First-principles data

trigonal MgCr2S4 [No. 164]
functional: r2SCAN+rVV10
mean Bader charge on magnesium atoms: 1.70 e
mean Bader charge on chromium atoms: 1.37 e
mean Bader charge on sulfur atoms: -1.11 e

orthorhombic Ba5In4Sb6 [No. 59]
functional: r2SCAN+rVV10
mean Bader charge on barium atoms: 1.30 e
mean Bader charge on indium atoms: 0.20 e
mean Bader charge on antimony atoms: -1.22 e

orthorhombic Sr2Cu3O5 [No. 71]
functional: DFT-r2SCAN
mean Bader charge on strontium atoms: 1.58 e
mean Bader charge on copper atoms: 1.06 e
mean Bader charge on oxygen atoms: -1.27 e

tetragonal CaMg30ZnO32 [No. 123]
functional: DFT-r2SCAN
mean Bader charge on calcium atoms: 1.47 e
mean Bader charge on magnesium atoms: 1.74 e
mean Bader charge on zinc atoms: 1.29 e
mean Bader charge on oxygen atoms: -1.72 e

tetragonal DyNi10Si2 [No. 129]
functional: DFT-r2SCAN
mean Bader charge on dysprosium atoms: 1.64 e
mean Bader charge on nickel atoms: -0.24 e
mean Bader charge on silicon atoms: 0.37 e

orthorhombic ZnGaON [No. 26]
functional: DFT-r2SCAN
mean Bader charge on zinc atoms: 1.17 e
mean Bader charge on gallium atoms: 1.76 e
mean Bader charge on oxygen atoms: -1.33 e
mean Bader charge on nitrogen atoms: -1.60 e

rhombohedral Ca6N2Se3 [No. 167]
functional: DFT-r2SCAN
mean Bader charge on calcium atoms: 1.44 e
mean Bader charge on nitrogen atoms: -1.98 e
mean Bader charge on selenium atoms: -1.55 e

tetragonal Fe4Ni15Zn [No. 123]
functional: DFT-r2SCAN
mean Bader charge on iron atoms: 0.52 e
mean Bader charge on nickel atoms: -0.16 e
mean Bader charge on zinc atoms: 0.31 e

orthorhombic CaMgAg [No. 63]
functional: DFT-r2SCAN
mean Bader charge on calcium atoms: 1.33 e
mean Bader charge on magnesium atoms: 1.02 e
mean Bader charge on silver atoms: -2.35 e

cubic Tl6MgCl8 [No. 225]
functional: r2SCAN+rVV10
mean Bader charge on thallium atoms: 0.74 e
mean Bader charge on magnesium atoms: 1.74 e
mean Bader charge on chlorine atoms: -0.77 e

RbSnBrCl2 [P21/m]
functional: r2SCAN+rVV10
mean Bader charge on rubidium atoms: 0.87 e
mean Bader charge on tin atoms: 1.18 e
mean Bader charge on bromine atoms: -0.67 e
mean Bader charge on chlorine atoms: -0.69 e

tetragonal TiMo2B2 [No. 127]
functional: DFT-r2SCAN
mean Bader charge on titanium atoms: 1.32 e
mean Bader charge on molybdenum atoms: 0.38 e
mean Bader charge on boron atoms: -1.04 e

higher manganese silicide Mn4Si7
functional: DFT-r2SCAN
mean Bader charge on manganese atoms: -0.13 e
mean Bader charge on silicon atoms: 0.07 e

tetragonal RaU2O7 [No. 141]
functional: DFT-r2SCAN
mean Bader charge on radium atoms: 1.75 e
mean Bader charge on uranium atoms: 2.97 e
mean Bader charge on oxygen atoms: -1.10 e

tetragonal CaLa4S5 [No. 87]
functional: r2SCAN+rVV10
mean Bader charge on calcium atoms: 1.46 e
mean Bader charge on lanthanum atoms: 1.59 e
mean Bader charge on sulfur atoms: -1.56 e

Zr3CSbN [P-3m1]
functional: DFT-r2SCAN
mean Bader charge on zirconium atoms: 1.73 e
mean Bader charge on carbon atoms: -2.12 e
mean Bader charge on antimony atoms: -1.09 e
mean Bader charge on nitrogen atoms: -1.97 e

cubic Cr3Ni [No. 223]
functional: DFT-r2SCAN
mean Bader charge on chromium atoms: 0.35 e
mean Bader charge on nickel atoms: -1.04 e

monoclinic Zn2MnSbO6 [No. 11]
functional: r2SCAN+U
mean Bader charge on zinc atoms: 1.36 e
mean Bader charge on manganese atoms: 1.87 e
mean Bader charge on antimony atoms: 3.04 e
mean Bader charge on oxygen atoms: -1.27 e

C12H34Gd2N2O26P4 [P-1]
functional: r2SCAN+rVV10
mean Bader charge on nitrogen atoms: -1.08 e
mean Bader charge on hydrogen atoms: 0.37 e
mean Bader charge on gadolinium atoms: 2.32 e
mean Bader charge on carbon atoms: 0.51 e
mean Bader charge on phosphorus atoms: 3.69 e
mean Bader charge on oxygen atoms: -1.38 e

tetragonal Ba2MgPt4Ge3 [No. 115]
functional: DFT-r2SCAN
mean Bader charge on barium atoms: 1.28 e
mean Bader charge on magnesium atoms: 1.54 e
mean Bader charge on platinum atoms: -1.19 e
mean Bader charge on germanium atoms: 0.22 e

monoclinic Na3GaSe3 [No. 14]
functional: r2SCAN+rVV10
mean Bader charge on sodium atoms: 0.86 e
mean Bader charge on gallium atoms: 1.03 e
mean Bader charge on selenium atoms: -1.20 e

Ba3MgZn2 [P4/mmm]
functional: DFT-r2SCAN
mean Bader charge on barium atoms: 0.99 e
mean Bader charge on magnesium atoms: -0.75 e
mean Bader charge on zinc atoms: -1.11 e

monoclinic Y4AsTe2S [No. 10]
functional: r2SCAN+rVV10
mean Bader charge on yttrium atoms: 1.69 e
mean Bader charge on arsenic atoms: -2.08 e
mean Bader charge on tellurium atoms: -1.45 e
mean Bader charge on sulfur atoms: -1.80 e

ScPd2Ga2 [Pmmn]
functional: DFT-r2SCAN
mean Bader charge on scandium atoms: 1.61 e
mean Bader charge on palladium atoms: -0.94 e
mean Bader charge on gallium atoms: 0.13 e